Q: What does r2SCAN+U give for monoclinic WTiO4 (space group No. 10)?
A: The unit-cell volume (18 atoms) is 198.7 Å³.

Task: estimate the DFT-r2SCAN result for inverse perovskite lithium strontium hydride.
Answer: unit cell volume (5 atoms) 54.65 Å³

Q: What does DFT-PBEsol give for monoclinic WPb2O5 (space group No. 12)?
A: The cell volume V (Z = 4) is 557.8 Å³.

Q: What does DFT-r2SCAN give for orthorhombic AlPt6Li3 (space group No. 65)?
A: The unit cell volume (20 atoms) is 278.8 Å³.

Task: estimate the rVV10 result for MoReTe4 (space group P-6m2).
Answer: unit-cell volume 161.0 Å³, number of atoms in the cell 6 and volume per atom 26.83 Å³

Task: estimate the CHGNet 0.3.0 (machine-learned potential) result for α-cobalt metal (space group No. 194).
Answer: cell volume V (2 atoms) 21.79 Å³

Task: estimate the MACE-MPA-0 (machine-learned potential) result for Cs2NiTe2 (space group C2/m).
Answer: cell volume V (10 atoms) 380.7 Å³

Task: estimate the DFT-r2SCAN result for tetragonal Ti11BiN11 (space group No. 139).
Answer: volume of the unit cell 975.2 Å³ and number of atoms in the cell 92

Q: What does DFT-r2SCAN give for cubic CdLu2O4 (space group No. 227)?
A: The unit cell volume (56 atoms) is 818.7 Å³.

Q: What does PET-OMat-S (machine-learned potential) give for tetragonal CuNi2Sb (space group No. 123)?
A: The conventional cell volume is 53.63 Å³ and the number of atoms in the cell is 4.

Q: What does DFT-PBE give for hexagonal Ga3Pr3Ge2O10S3 (space group No. 190)?
A: The unit-cell volume (Z = 2) is 674.9 Å³.

Q: What does DFT-r2SCAN give for LaSc4Te6 (space group Cmcm)?
A: The unit cell volume (Z = 4) is 1246 Å³ and the volume per atom is 28.32 Å³.